Calculated properties

ordered AuSb0.5As0.5 (R-3m); r2SCAN; elastic constant C11 139 GPa; elastic constant C12 77.3 GPa; elastic constant C13 93.9 GPa; elastic constant C33 114 GPa; elastic constant C44 52.2 GPa; elastic constant C14 31.4 GPa
C6Br6 (P21/c), +1.5% biaxial strain in the (100) plane; CHGNet 0.3.0+D3(BJ) (machine-learned potential) (remark: doubtful: it relaxed to a cell whose proportions differ from the given one's by over 8%); strain energy per atom 0.202 meV atom⁻¹; average in-plane normal stress (+ tensile, − compressive) 0.136 GPa
iron scandium fluoride FeScF6 (R-3); r2SCAN+U; EFG tensor eigenvalue V_zz for Fe -0.24 ×10²¹ V/m²; (V_xx − V_yy)/V_zz at the Fe site 0.00; EFG tensor eigenvalue V_zz for Sc -0.23 ×10²¹ V/m²; (V_xx − V_yy)/V_zz at the Sc site 0.00; absolute value of eQV_zz/h at the scandium nucleus 1.21 MHz; highest NQR transition frequency for Sc 0.260 MHz
CaCu2SiSe4 (I-42m); r2SCAN; average longitudinal optical (LO) phonon energy 27 meV
Zn2Mn3O8 (P63mc), at 300 K; r2SCAN+U; ω at 50% κ_ph accumulation (100 nm grains) 93 1/cm; ω at 90% κ_ph accumulation (100 nm grains) 276 1/cm
dehydroxylated pyrophyllite (Al2Si4O11) (P-1), sheet, 2 layers; rVV10; cleavage energy E_cl 0.26 J/m²
Pd6GeSi2 (P-62m); r2SCAN; 450 nm reflectance 56 %; 550 nm reflectance 55 %; 633 nm reflectance 52 %; 650 nm reflectance 52 %
Ni-Pb compound Ni3Pb (P63/mmc); HSE06; C33 272.2 GPa; C44 45.05 GPa; Poisson's ratio from the Hill-averaged bulk and shear moduli 0.336; longitudinal wave speed c_L in a polycrystal 4.458 km/s; transverse acoustic velocity v_T in polycrystalline form 2.217 km/s; Debye temperature Θ_D from the average sound velocity 313.2 K